First-principles data

Q: What does DFT-r2SCAN give for NbAgCs2Te4 (Fddd, #70)?
A: The unit-cell volume is 2705 Å³ and the number of atoms in the cell is 64.

Q: What does SG4 give for Rh5IrWTa (Amm2, #38)?
A: The unit-cell volume (16 atoms) is 225.8 Å³.

Q: What does PET-OMAD-S (machine-learned potential) give for β′-ZnAu?
A: The unit-cell volume is 30.53 Å³, the number of formula units Z is 1 and the volume per atom is 15.27 Å³.

Q: What does DFT-r2SCAN give for RbK3H4 (I4/mmm)?
A: The unit-cell volume is 381.0 Å³, the number of formula units Z is 2 and the volume per atom is 23.81 Å³.

Task: estimate the DFT-r2SCAN result for AlKF4 (Amm2, #38).
Answer: unit-cell volume 165.8 Å³ and number of formula units Z 2

Task: estimate the r²SCAN+D3(BJ) result for TaZrHf2Se8 (Pm, #6).
Answer: unit-cell volume (Z = 1) 291.3 Å³

Q: What does vdW-DF2 give for Pd3Si4 (R-3m, #166) (remark: doubtful: it relaxed to a cell whose proportions differ from the given one's by over 8%)?
A: The unit-cell volume (hexagonal axes, Z = 3) is 371.9 Å³ and the volume per atom is 17.71 Å³.

Task: estimate the DFT (LDA) result for Pt3Au5 (P4/mmm, #123).
Answer: unit-cell volume 127.4 Å³ and number of formula units Z 1

Task: estimate the r²SCAN+rVV10 result for BSe (R-3m, #166).
Answer: unit-cell volume (hexagonal axes) 195.1 Å³ and number of formula units Z 6

Task: estimate the DFT-r2SCAN result for W2TcBe3 (P63/mmc).
Answer: unit-cell volume 141.2 Å³ and number of atoms in the cell 12

Q: What does DFT (LDA) give for MoTiNbN3 (Amm2, #38)?
A: The unit-cell volume is 117.9 Å³ and the number of formula units Z is 2.

Task: estimate the DFT-r2SCAN result for AlNi6Fe (P4/mmm, #123).
Answer: unit-cell volume 87.36 Å³ and number of atoms in the cell 8

Task: estimate the HISS result for BiAl2Ti8Sb (P-1, #2).
Answer: unit-cell volume 206.9 Å³, number of formula units Z 1 and volume per atom 17.25 Å³

Q: What does rev-vdW-DF2 give for Sn2STe (Amm2, #38)?
A: The unit-cell volume is 225.2 Å³ and the number of atoms in the cell is 8.

Q: What does DFT-PBEsol give for NiPd (C2/m, #12)?
A: The unit-cell volume (Z = 4) is 100.8 Å³.

Task: estimate the r²SCAN+rVV10 result for HfGaAlMgO6 (R3, #146).
Answer: unit-cell volume (hexagonal axes) 300.3 Å³ and number of formula units Z 3